We ran r2SCAN+D3(BJ) on HfTiNbTe6 (space group Cm, No. 8) and found that its volume of the conventional unit cell (18 atoms) is 519.9 Å³.
We ran DFT-HSE06 on Cd3Zn2Te5 (space group Cm) and found that its cell volume V is 653.5 Å³ and its number of atoms in the cell is 20.
We ran rigid-ion Morse (force field) on Ba2ZrSnO6 (space group P4/mmm, No. 123) and found that its cell volume V (Z = 1) is 144.3 Å³.
When PbScHf3Ta2Sb3S18 (space group P321, No. 150) is calculated with DFT-r2SCAN, the unit cell volume is 764.4 Å³, the number of formula units Z is 1 and the volume per atom is 27.30 Å³.
When RaPbF4 (space group P4/nmm, No. 129) is calculated with r2SCAN+rVV10, the cell volume is 212.4 Å³ and the number of atoms in the cell is 12.
When Sn4S3Se4Te (space group P3m1, No. 156) is calculated with r2SCAN+D3(BJ), the unit cell volume is 297.6 Å³, the number of atoms in the cell is 12 and the volume per atom is 24.80 Å³.
When cuprous phosphide (space group Pm-3m, No. 221) is calculated with r2SCAN-L, the unit-cell volume is 83.54 Å³, the number of atoms in the cell is 4 and the volume per atom is 20.88 Å³.
When Hf3Mn2In (space group Cmmm, No. 65) is calculated with optPBE-vdW, the volume of the unit cell (Z = 2) is 214.1 Å³ and the volume per atom is 17.85 Å³.